First-principles data

Calculations on Ta$_2$FeCoRh$_2$Zn$_2$ (#115) with DFT-r2SCAN yield a Ta-5d N(E$_F$) per eV per Ta atom of 0.40, a Fe-3d N(E$_F$) per eV per Fe atom of 0.90, a Co-3d N(E$_F$) per eV per Co atom of 0.22, a Rh-4d N(E$_F$) per eV per Rh atom of 0.32 and a Zn-3d N(E$_F$) per eV per Zn atom of 0.010.